Simulation summary

According to r²SCAN+rVV10, the barium silver selenide BaAg2Se2 [I4/mmm, #139] has a shear modulus of 23.0 GPa, a Young's modulus of 60.7 GPa, a Poisson ratio of 0.32, a density of 6.92 g/cm³, a hydrostatic bulk modulus of 56.7 GPa and a universal anisotropy index of 0.21.